Simulation summary

Ag2ZnGeTe4 (I-4) by r2SCAN -> volume of the unit cell 488.6 Å³, number of atoms in the cell 16
Sn3Si4As3P4 (P-6) by rev-vdW-DF2 -> unit-cell volume (28 atoms) 708.1 Å³